We ran HSE06 on tetragonal Zr$_2$Ge (I4/mcm) and found that its calculated electronic band gap is 0.00 eV.